Calculated properties

Calculations on Al$_{2}$GeO$_{5}$ [Cmcm] (temperature: 300, carriers: holes, doping: 19) with r²SCAN yield a hole drift mobility along the second-best axis at T = 300 K from AMSET of 8 cm² V⁻¹ s⁻¹, a POP share of the total hole scattering rate at 300 K (pure crystal) of 98 %, an inverse hole lifetime due to polar phonons in the impurity-free crystal at 300 K of 66.4 per ps, a hole mobility at p = 10¹⁹ cm⁻³ and 300 K (AMSET) of 7 cm² V⁻¹ s⁻¹, an AMSET electrical conductivity at 300 K for a hole concentration of 10¹⁹ cm⁻³ of 12 S/cm and a peak thermoelectric power factor (PF) for holes along the most favorable axis calculated with AMSET at 300 K of 24.0 μW/(cm K²).